Calculated properties

Formula; Space group; Case; Theory; Remark; Result
Ir6GaAl5; Cmmm; -; r2SCAN; -; "C11 419 GPa; C12 151 GPa; C13 186 GPa; C22 419 GPa; C23 187 GPa; C33 376 GPa"
tetragonal RhSiSr; P4/nmm, no. 129; -; r²SCAN+rVV10; -; "E_exfol 55.1 meV Å⁻²; exfoliation energy per atom 152 meV per atom; monolayer density of states at the Fermi level 0.79 per eV per atom; single-layer work function Φ 2.74 eV; layer thickness z_max − z_min from atomic coordinates 5.28 Å"
hexagonal Ca3Ga3PtSi2; P-62m, no. 189; -; r2SCAN; metallic, and in good metals electrons carry most of the heat; "B/G ratio 1.45; speed of sound (longitudinal) 5.16 km/s; transverse wave speed c_T 3.09 km/s; average elastic wave velocity v_m 3.42 km/s; Debye temperature (Θ_D) 377 K; minimum phonon thermal conductivity 0.86 W/mK"
V4Pd; Fmmm; -; r2SCAN; -; "C44 25.0 GPa; C55 53.2 GPa; C66 78.5 GPa"
SrAg2Se2; P-3m1; -; r²SCAN+rVV10; -; "electric field gradient V_zz at Se 2.36 ×10²¹ V/m²; Se quadrupolar asymmetry parameter η_Q 0.00"
Mg3OsO6; R-3; -; r2SCAN; -; "ρ 5.52 g cm⁻³; energy relative to the most stable decomposition products 23 meV per atom; E_coh 5.24 eV per atom; electronic DOS g(E_F) 0.32 per eV per atom"
orthorhombic palladium diselenide; Pbca, no. 61; -; r²SCAN with spin–orbit coupling; The undoped crystal's own electrons and holes change the coefficient by 10 μV/K or more up to 10²⁰ per cm³ at 300 K, up to 10²⁰ at 600 K and up to 10²⁰ at 900 K, and the second set's often at heavier doping and lower temperature too. Those values, of which some even have their sign reversed, hang on the overlap, and on giving electrons and holes the same relaxation time. r2SCAN can close a real gap. HSE06 gives these bands a gap of 0.57 eV; "intrinsic σ/τ along c at 300 K 3.8 ×10¹⁸ per Ω m s; intrinsic σ/τ along c at 600 K 9.2 ×10¹⁸ per Ω m s; intrinsic σ/τ along c at 900 K 16 ×10¹⁸ per Ω m s"
monoclinic FeNbTe3; P21/m, no. 11; -; r²SCAN+rVV10 shifted to the HSE06 gap; -; "refractive index along the b axis at 589 nm 3.04; refractive index at 589 nm at 42° to the c axis 3.40; RI at 589 nm (vibration direction 17° from a) 3.98"
Al2Se3; P3m1; sheet, 1 layer; rVV10; doubtful; surface electron affinity 5.01 eV
tetragonal Hg2MgSe5Zn2; I-4m2, no. 119; Zn-site Cu, 1-in-10 replacement; vdW-DF; doubtful: the moment doesn't fit the electron count, so bands are partly filled on this k-mesh; "net spin magnetic moment per cell 0.766 μ_B; largest single-site spin moment (m_max) 0.210 μ_B"
monoclinic Ag5Al7; Pm, no. 6; -; AM05; -; DOS within ~0.4 eV of E_F 0.321 states/eV per atom
cubic CoGaMnTa; F-43m, no. 216; at T = 300 K; r2SCAN; -; "heat-carrier mean free path (median) 55 nm; median heat-carrier speed 2.9 km/s; median lifetime of heat-carrying phonons 15 ps"